With r2SCAN, we obtain for Co4Al3Ge(001) surface (Pmmm) (CoGe-terminated, with Co beneath) a work function φ of 4.63 eV.
With r2SCAN, we obtain for Ti2AlN(01-12) surface (R3m) (Al-terminated, with Ti beneath) a work function φ of 4.05 eV.
With r²SCAN+D4, we obtain for the (0001) surface of SbAs (R-3m) a work function φ of 4.19 eV.
With r2SCAN, we obtain for Sc2CuAu(110) surface (Fm-3m) (Sc2CuAu-terminated, with Sc2CuAu beneath) a work function φ of 3.66 eV.
Calculations on ordered In0.5Ga0.5Bi(112) surface (P-4m2) with PBEsol yield a work function φ of 4.05 eV.
With r2SCAN, we obtain for a film with its surfaces parallel to the (100) planes of LaPdSb2 (about 9 Å thick, with As for the outermost Sb) a work function φ of 3.67 eV.
Calculations on the (100) surface of La2Au3Ga4Al (P-4m2) (ending in LaAuGa2Al over LaAu2Ga2) with r2SCAN yield a work function φ of 4.04 eV.
Calculations on Mn2VGe(110) surface (Fm-3m) (Mn2VGe-terminated, with Mn2VGe beneath) with r2SCAN yield a work function φ of 4.42 eV.